SrGa2Sb2 (space group R-3m) by r2SCAN+rVV10 => formation energy -0.58 eV/atom
C12H22Se2Si2 (space group P-1) by r2SCAN+rVV10 => electron density of states mass 7.5 m_e, effective density of conduction states at 300 K 5.2e+20 per cm³, distance to the next conduction band 0.10 eV, hole mass 6.1 m_e, hole density of states mass 7.0 m_e, effective density of valence states at 300 K 4.7e+20 per cm³
tetragonal Sn(101) deposited on trigonal Sc2C(0001) by r2SCAN+rVV10 => work of separation 2.85 J/m², shortest distance across 3.02 Å, contact potential 0.129 eV
ferroelectric orthorhombic ZrO2(110) deposited on cubic CoSi2(110) by r2SCAN+rVV10 (remark: an idealized interface; this method failed its lab check) => inverse interface capacitance with relaxed ions 0.9 m²/F, added equivalent oxide thickness with relaxed ions 0.3 Å
MnV3Sb2(PO4)6 (space group P1) by r2SCAN+U shifted to the HSE06 gap => computed onset above band gap 0.02 eV, onset of direct absorption at 10 per μm 1.77 eV, direct absorption at 589 nm 0.00 per μm, efficiency of an ideal solar cell 0.5 μm thick by direct absorption 18.0 %
GaS (space group C2/m) by TASK => hole mass (harmonic mean over directions) 0.886 m_e
Nb8In (space group I4/mmm) by DFT (r2SCAN) => volume 18.4 Å³/atom
CoSe2 (space group Pbca) by DFT (r2SCAN) => formation energy -0.32 eV/atom [experiment: CoSe2 (Pa-3): formation enthalpy = -92.5 kJ/mol (298.15 K, from cell measurements at 343 to 431 K, electrochemical cell)]
InGaTe3Se2 (space group Cm) by DFT (r2SCAN) => formation energy -0.41 eV/atom
eulytite-type Bi4Ge3O12(100)/tetragonal XeIF7(110) heterojunction, lattice match 2 by r2SCAN+rVV10 with HSE06 band edges => valence offset (film less substrate) 2.46 eV, conduction offset (film less substrate) 2.35 eV
CaY3Ir8 (space group R3m) by DFT (r2SCAN) => density 14.31 g/cm³, energy above competing phases -2 meV/atom, cohesive energy 6.75 eV/atom, states at Fermi level 0.74 per eV per atom
junction between AlxGa1−xAs (x = 0.5625) and Ge, coherently strained to (110)-oriented GaAs by HSE06+SOC => hole barrier from the first layer into the second -0.950 eV, computed first layer's gap 1.943 eV, computed second layer's gap 0.711 eV
FeIr4 (space group I4/m) by r2SCAN+SOC (remark: not the ground state) => density of states within about 0.4 eV of the Fermi level 0.809 states/eV per atom, largest spin moment on one atom 3.185 μB, largest orbital moment on one atom, in size 0.092 μB
C9H11AlO2Se (space group P-1) by r2SCAN+rVV10 => nearest neighbours (H–C) 1.08 Å, nearest neighbours (C–O) 1.25 Å, nearest neighbours (C–C) 1.39 Å, nearest neighbours (Al–O) 1.82 Å, nearest neighbours (C–Se) 1.91 Å
Zn2SiSe4 (space group I-42m) by DFT (r2SCAN) => field gradient Vzz (Se) 22.7 ×10²¹ V/m², field gradient's asymmetry (Se) 0.86
HgCd2S3 (space group Cmc21), Hg monovacancy, optimal growth conditions for forming the defect by r2SCAN+rVV10 with HSE06 band edges (remark: further charges may be stable) => formation energy with Fermi level in mid gap 2.13 eV
CsAuS3 (space group C2/c) by hybrid DFT (HSE06) => computed least direct gap 3.01 eV, computed band gap with spin-orbit coupling 2.88 eV, computed least direct gap with spin-orbit coupling 2.97 eV
Bi17W3O33 (space group P1) by r2SCAN+U => formation energy -1.53 eV/atom
MgCuP (space group P4/nmm), (001) surface plane, slab thickness = 12.2 Å by DFT (LDA) => surface electron affinity 3.23 eV
SiSTe (space group P2/m) by rVV10 => bulk modulus 37 GPa
olivine Mg2GeO4, Mg-site Sm, 4c site (0.22, 0.25, 0.49), most favorable growth conditions for this defect by r2SCAN with HSE06 band edges => formation energy with Fermi level at valence band top (charge +1) -2.23 eV, formation energy with Fermi level at valence band top (charge -1) 7.56 eV
CsK2Ho(PO4)2 (space group P-3m1), O-site F, Wyckoff 2d, x = 1/3, y = 2/3, z = 0.92, chemical potentials most favourable to this defect by r2SCAN with HSE06 band edges => formation energy with Fermi level in mid gap 0.72 eV
PbGe2Si5 (space group Pmm2) by DFT (PBEsol) => bulk modulus 73 GPa
MgCd4S5 (space group I-4) by HSE06+D3 => volume 23.9 Å³/atom
Si(110)–CoSi2 interface, with segregated As by r2SCAN with HSE06 band edges (remark: this method failed its lab check) => electron barrier 0.35 eV, hole barrier 0.77 eV
delafossite ScCuO2 (space group R-3m), Sc-site Gd, 1 in every 7 substituted by mTASK => net spin moment of the cell 7 μB, largest spin moment on one atom 6.751 μB
ScSbSe3 (space group R3m), interstitial H, optimal growth conditions for forming the defect by r2SCAN+rVV10 with HSE06 band edges (remark: further charges may be stable) => formation energy with Fermi level in mid gap 1.61 eV
Ag2PdGaF6 (space group P-1) by r2SCAN shifted to the HSE06 gap => refractive index at 589 nm (at 38° from b) 1.83, refractive index at 589 nm (at 37° from a) 1.88, refractive index at 589 nm (at 11° from c) 2.20
Ba3Sr3Pd4 (space group Amm2) by DFT (r2SCAN) => sunlight absorbed by an opaque piece 50 %, daylight through a 10 nm film 32 %, width of hyperbolic range 0.00 eV, mean interband ε2 from 800 to 2500 nm 26
CaIrSn (space group P4/nmm), pressure: 3 GPa by DFT (PBEsol) (remark: without LO-TO splitting) => highest zone-center phonon 220 cm-1
SrAgNbO4 (space group P3) by DFT (r2SCAN) => computed least direct gap 2.10 eV
CaCo2GeN (space group Cmcm) by DFT (r2SCAN) => states at the Fermi level per eV per atom of its element (Ca 3d) 0.13, states at the Fermi level per eV per atom of its element (Co 3d) 0.54, states at the Fermi level per eV per atom of its element (Ge 4s) 0.025, states at the Fermi level per eV per atom of its element (Ge 4p) 0.11, states at the Fermi level per eV per atom of its element (N 2p) 0.18